Simulation summary

| formula | space group | theory | V/N [Å³ per atom] |
|---|---|---|---|
| trigonal LaHfSbO$_{6}$ | P312, no. 149 | HSE06 | 14.4 |
| NbMo2Fe9 | R-3m | r2SCAN | 13.1 |
| cubic MnCoRuSn | F$\bar{4}$3m, no. 216 | r2SCAN | 14.5 |
| In2AlPAs2 | Pm | PBEsol | 25.3 |